Computed values

compound  symmetry  system  functional  remark  result
Ni2Al  No. 36  at p = 10 GPa  HSE06  -  lowest zone-centre optic mode frequency (negative when imaginary) 85.85 cm-1
Cr2Pt9Ga  No. 123  -  r2SCAN + spin-orbit coupling  -  total spin magnetisation (μ₀M_spin) 0.39 T
Sc2HfNbN4  No. 10  -  r²SCAN  -  ⟨q_Bader⟩(Sc) 1.79 e; ⟨q_Bader⟩(Hf) 2.17 e; ⟨q_Bader⟩(Nb) 1.86 e; ⟨q_Bader⟩(N) -1.90 e
PbNi2ScO6  No. 146  -  r2SCAN+U  -  total DOS at the Fermi energy calculated with SOC 0.18 per eV per atom
NbCuGeSi  P4/nmm  -  r²SCAN  -  color coordinate L* 79; a* value 1; CIELAB yellow-blue coordinate b* 2; chroma C* 2
MoRu5  No. 8  -  r²SCAN  metallic, and in good metals electrons carry most of the heat  bulk/shear modulus ratio 1.76; longitudinal sound velocity v_L 6.89 km s⁻¹; transverse speed of sound 3.92 km s⁻¹; mean acoustic wave velocity 4.36 km s⁻¹; T_Debye 540 K; κ_ph,min 1.4 W/mK
La21V8C12Bi7  No. 225  -  r²SCAN  -  atomic volume 24.7 Å3/atom
Ga5As3Se3  No. 25  temperature: 300 K  r2SCAN+rVV10  -  cubic anharmonic force as a percentage of the harmonic force at classical thermal displacements 17; 100 × τ_4ph⁻¹/τ_total⁻¹ for heat-carrying modes 14; coherences' conductivity κ_C as a percentage of total lattice thermal conductivity 1
In3GaN3Sb  No. 8  -  HSE06  doubtful  D(E) averaged from about 0.4 eV below to about 0.4 eV above E_F 0.141 states/eV per atom
Y2ZnO4  No. 12  native Zn interstitial (Zn_i)  r2SCAN with HSE06 band edges  further charges may be stable  (+2/0) thermodynamic transition level above the valence band edge 2.53 eV; (+2/0) thermodynamic transition level below the conduction band edge 2.10 eV
La3Cu  No. 62  -  r²SCAN  -  net magnetization 0.14 μB/atom
K2C2  No. 142  -  r2SCAN + spin-orbit coupling  -  VB spin splitting 0.00 meV; VB spin-splitting coefficient α 0.00 eV Å; conduction-electron spin splitting 0.00 meV; spin-splitting parameter α of the conduction band 0.00 eV Å
La3Y2Sn3  No. 193  -  r²SCAN  -  interstitial electron count per f.u. 0.08
Ti5Te4  I4/m  (100) surface, ending in Te over Ti  r²SCAN  -  displacement of surface tellurium atoms away from the middle of the slab -0.01 Å
Fr2PCl7  No. 225  -  r2SCAN+rVV10  -  P–Cl nearest-neighbor distance 2.19 Å; NN Cl–Cl separation 3.06 Å; Fr–Cl nearest-neighbor distance 3.74 Å
MnGe2F6  No. 14  -  r2SCAN+U  -  Mn root mean square displacement (1D RMSD) at 298 K 0.145 Å; Ge root mean square displacement (1D RMSD) at 298 K 0.163 Å; F root mean square displacement (1D RMSD) at 298 K 0.183 Å
NaPbB5O9  No. 14  Na-on-Pb antisite defect (Na_Pb)  r2SCAN with HSE06 band edges  further charges may be stable  zero-phonon line (ZPL) for electron capture at q = 0 3.88 eV; Franck–Condon shift for electron capture at charge 0 1.44 eV; average vibrational quantum for electron capture by a centre of charge 0 110 meV; classical barrier for nonradiative electron capture in the 0 charge state 1.03 eV; luminescence peak if a centre of charge 0 captures an electron radiatively 2.44 eV; luminescence band width at 300 K for capture of an electron by the defect with charge 0 0.95 eV
Au2Tl2I3Br5  P1  -  rVV10  without LO-TO splitting  highest Γ-point phonon frequency 216 cm-1
AuI(001) covered by SnS2(0001)  -  -  r2SCAN+rVV10 with HSE06 band edges  -  E_v(SnS2) - E_v(AuI) -1.79 eV; E_c(SnS2) - E_c(AuI) -1.61 eV
CsGdCdS3  No. 63  -  r2SCAN+rVV10  -  per-atom electron population of the occupied Cs(5p) states 6.0; cesium 5p band centre (filled states only, valence band top at zero) -7.47 eV; per-atom electron population of the occupied Gd(5d) states 1.8; per-atom electron population of the occupied Gd(4f) states 7.1; gadolinium 4f band centre (filled states only, valence band top at zero) -3.93 eV; per-atom electron population of the occupied Cd(4d) states 10
CrO(PO4)  P4/n  -  r2SCAN+U+rVV10  -  net magnetization 0.15 T
BaGaBi3  Pmn21  -  r2SCAN+rVV10  -  centroid of the occupied Bi 6s PDOS (E_F = 0) -10.97 eV; per-atom electron population of the occupied Bi(6p) states 3.4; centroid of the occupied Bi 6p PDOS (E_F = 0) -2.67 eV
SrIrTeO6  No. 149  -  r²SCAN  -  maximum phonon frequency 693 cm-1; highest zone-centre LO frequency 685 cm-1; average phonon frequency 366 cm-1; Debye temperature from the mean phonon frequency 702 K; maximum phonon gap 101 cm-1; zero-point energy 68.0 meV per atom
MoTeSe  No. 61  -  HSE06  -  E_form -0.54 eV atom⁻¹